Calculated properties

Co2B [Pnma] was studied in SevenNet-l3i5 (machine-learned potential) (remark: doubtful: it relaxed to a cell whose proportions differ from the given one's by over 8%), where its energy relative to the I4/mcm phase equals 29.04 meV atom⁻¹.